DFT results

- Hf2Nb (P-3m1): PBE cell volume 128.2 Å³, number of atoms in the cell 6
- tetragonal LaGa6Al (P4/mmm): optB88-vdW cell volume 168.0 Å³, number of formula units Z 1, volume per atom 21.01 Å³
- orthorhombic AgNiF4 (Cmmm): PBE cell volume 162.6 Å³, number of atoms in the cell 12
- montroydite (HgO): HSE06+D3 cell volume 137.7 Å³, number of formula units Z 4
- Hg2SeTe (I-42m): MACE-MPA-0 (machine-learned potential) cell volume (32 atoms) 1089 Å³
- orthorhombic ordered Sn0.25Si0.25Ge0.5 (Pmm2): SCAN+rVV10 cell volume (4 atoms) 98.22 Å³
- KLiSe (P4/nmm): PBE cell volume (Z = 2) 150.2 Å³
- tetragonal RaSnAs2 (I4/mcm): r2SCAN+rVV10 cell volume (16 atoms) 475.2 Å³
- orthorhombic La2NiRhZn4 (Amm2): r2SCAN cell volume 304.5 Å³, number of formula units Z 2
- orthorhombic BaZn3Al2 (Pnma): r2SCAN cell volume 492.0 Å³, number of atoms in the cell 24, volume per atom 20.50 Å³
- orthorhombic ordered Sn0.5Ge0.5O2 (Pmn2_1): MACE-MPA-0 (machine-learned potential) cell volume 133.6 Å³, number of atoms in the cell 12
- La7In3 (Cmmm): r2SCAN+rVV10 cell volume 636.8 Å³, number of atoms in the cell 20